First-principles data

SrMg<sub>2</sub>PtAu [I4mm, no. 107] by r²SCAN → states at the Fermi level per eV per atom of its element (Sr 4d) 0.40, states at the Fermi level per eV per atom of its element (Pt 5d) 0.16, states at the Fermi level per eV per atom of its element (Au 5d) 0.054
Ca<sub>2</sub>Zr<sub>3</sub>O<sub>8</sub> [C2/m, no. 12] by r²SCAN → volume 14 Å³ per atom
ordered In<sub>1.5</sub>Al<sub>0.5</sub>O<sub>3</sub> [R-3, no. 148] by full matrix elements in PBEsol, on HSE06's bands → electron mobility from full matrix elements 390 cm²/(V s), hole mobility from full matrix elements 3 cm²/(V s)
C15 HoRh<sub>2</sub> by r²SCAN → colour CIELAB (L*) 83, colour CIELAB (a*) 4, colour CIELAB (b*) 2, colour CIELAB (C*) 5
HoPdSn [Pnma] by r²SCAN → plasma energy 3.9 eV, root mean square Fermi speed 0.55 ×10⁶ m/s, states of both spins at Fermi level 0.41 per eV per atom, electron phonon coupling lambda 0.45, transport electron phonon coupling 0.47, phonon energy below which half of the transport coupling lies 9.3 meV
Ba4S2SeTe [P2/m, no. 10], evaluated at temperature T = 600 K by r2SCAN+rVV10 → lattice thermal conductivity within one 100 nm grain (a) 1.1 W/(m K), lattice thermal conductivity within one 100 nm grain (b) 1.2 W/(m K), lattice thermal conductivity within one 100 nm grain (c) 1.2 W/(m K)
kuksite (Pb<sub>3</sub>Zn<sub>3</sub>(TeO<sub>6</sub>)(PO<sub>4</sub>)<sub>2</sub>) by r²SCAN (remark: signs depend on the cell's orientation) → ions' part of the Pockels coefficient (r11) 7.47 pm/V, ions' part of the Pockels coefficient (r41) 0.76 pm/V
Al<sub>2</sub>Ge<sub>2</sub>O<sub>7</sub> [P2<sub>1</sub>/c, no. 14], n-type carriers by HSE06+SOC → Seebeck coefficient at 300 K (doping 1e+18 per cm³) -373 μV/K, Seebeck coefficient at 300 K (doping 1e+19 per cm³) -186 μV/K, Seebeck coefficient at 300 K (doping 1e+20 per cm³) -54 μV/K
KIrPtGe<sub>2</sub> [I-4m2, no. 119] by r²SCAN → states at the Fermi level 0.21 per eV per atom
Pd7Ga [Fm-3m] by r²SCAN → reflectance (450 nm) 58 %, reflectance (550 nm) 66 %, reflectance (633 nm) 70 %, reflectance (650 nm) 71 %
half-Heusler ZrPtPb by LDA → volume 21 Å³ per atom
SrRu(BO<sub>3</sub>)<sub>2</sub> [R-3, no. 148] by r²SCAN → distance to the next valence band of its spin 0.56 eV
C<sub>15</sub>H<sub>17</sub>NO [P2<sub>1</sub>, no. 4] by r2SCAN+rVV10 → field gradient Vzz (O) -13.4 ×10²¹ V/m², field gradient's asymmetry (O) 0.13, quadrupole coupling size (O) 8.32 MHz, highest NQR line (O) 2.49 MHz, field gradient Vzz (N) -8.97 ×10²¹ V/m², field gradient's asymmetry (N) 0.19
RbCuZnF<sub>6</sub> [Imma, no. 74] by r2SCAN shifted to the HSE06 gap → computed onset above band gap 0.14 eV, onset of direct absorption at 10 per μm 3.11 eV, direct absorption at 589 nm 0.00 per μm, efficiency of an ideal solar cell 0.5 μm thick by direct absorption 7.3 %
Sc6AlSn2 [P-62m] by r²SCAN → states at the Fermi level 0.50 per eV per atom
K3Tb2BiTe6 [C2/m] by r2SCAN+rVV10 → hole mass (along a) 1.4 m_e, hole mass (along b) 1.4 m_e, hole mass (normal to the ab plane) 3.9 m_e
Y<sub>2</sub>ScCu<sub>6</sub> [P6/mmm, no. 191] by r²SCAN → volume 17 Å³ per atom
12H-CdI2 [P-3m1] by LDA → formation energy -1.0 eV per atom [expt.: CdI2 (phase not stated): formation enthalpy = -48.83 kcal/mol, or -0.7058 eV/atom (from solid iodine)]
CuPd(110) on Sr-ended SrSnO3(010) (orthorhombic perovskite structure) by r2SCAN+rVV10 (remark: this method failed a lab check: a work of adhesion's change between two substrates) → work of separation 1.00 J/m², work of adhesion (at most twice the metal's surface energy) 1.00 J/m², contact angle 119 degrees
lutetium oxide iodide [P4/nmm, no. 129] by HSE06 → computed layer band gap 4.24 eV
non-crystalline aluminum-hafnium-oxygen (25 at.% Al, 12.5 at.% Hf and 62.5 at.% O), Ti<sub>Al</sub> defect by HSE06 (remark: this method missed its lab check; a learned potential made the glass) → standard deviation over sites of the vertical level above valence band (charge +1 to 0) 0.27 eV, standard deviation over sites of the vertical level above valence band (charge 0 to +1) 0.22 eV, standard deviation over sites of the vertical level above valence band (charge -1 to 0) 0.47 eV
Zr<sub>3</sub>PdNiCuAl<sub>3</sub> [P-6, no. 174] by TM → density of states within about 0.2 eV of the Fermi level 0.616 states/eV per atom
MnIrSb<sub>6</sub> [C2/m, no. 12] by r2SCAN+rVV10 → formation energy -0.2 eV per atom
Y3Pt [Pnma] by r²SCAN → net magnetic moment 0.1 μB per atom
BaMg<sub>2</sub>(PO<sub>4</sub>)<sub>2</sub> [R-3, no. 148] by r²SCAN → field gradient Vzz (Ba) 11.3 ×10²¹ V/m², field gradient's asymmetry (Ba) 0.00, quadrupole coupling size (Ba) 64.4 MHz, highest NQR line (Ba) 32.2 MHz, field gradient Vzz (Mg) -0.24 ×10²¹ V/m², field gradient's asymmetry (Mg) 0.00
InGaTe<sub>5</sub> [I-4, no. 82], temperature: 300 by r2SCAN+rVV10 → lattice thermal conductivity in its best direction at 300 K by the Boltzmann equation in r2SCAN 2.96 W/(m K), mean lattice thermal conductivity with one isotope of each element at 300 K by the Boltzmann equation in r2SCAN 2.41 W/(m K), share of the heat-carrying phonons' scattering that is by four-phonon collisions at 300 K by the Boltzmann equation in r2SCAN 8.8 %, free path beyond which half of the heat is carried at 300 K by the Boltzmann equation in r2SCAN 63.0 nm, lattice thermal conductivity along a at 300 K by the Boltzmann equation in r2SCAN 2.10 W/(m K), lattice thermal conductivity along b at 300 K by the Boltzmann equation in r2SCAN 2.10 W/(m K)
K2MnV2O7 [P-421m] by r2SCAN+U and HSE06 → static dielectric constant 7
Al<sub>2</sub>Np<sub>2</sub>O<sub>5</sub> [P4/mmm, no. 123] by r²SCAN → net magnetic moment 0.0 μB per atom
YPtBi [F-43m] by PBEsol → bulk modulus 100 GPa
rhombohedral As(0001)/CsCl-type TiTc(111) interface by r2SCAN+rVV10 → work of separation 3.54 J/m², shortest distance across 2.43 Å, contact potential 0.217 eV
Cs<sub>2</sub>MgI<sub>3</sub>Br [Immm, no. 71] by r2SCAN+rVV10 shifted to the HSE06 gap → refractive index at long wavelengths 1.85, electronic permittivity 3.42, refractive index at 589 nm 1.90, birefringence at long wavelengths 0.034, birefringence at 589 nm 0.042, Abbe number 25
CrMoTe4 [P1] by r2SCAN+rVV10 → net magnetic moment 0.0 μB per atom